ZrNbRu2 (P4/mmm) by r²SCAN → resistivity–mean free path product in the basal plane 10.50 10⁻¹⁶ Ω m², ρ × λ parallel to the c axis 8.681 10⁻¹⁶ Ω m²
TiIr (P4/mmm, No. 123) by optB88-vdW → resistivity–mean free path product in the basal plane 6.967 10⁻¹⁶ Ω m², ρ × λ parallel to the c axis 5.232 10⁻¹⁶ Ω m²